Calculated properties

formula, symmetry, system, theory, remark, maximum zone-center phonon frequency (no LO-TO splitting) [cm⁻¹]
ZnBeSe2, No. 122, +1.5% shear strain between [110] and [001], PBEsol, without LO-TO splitting, 523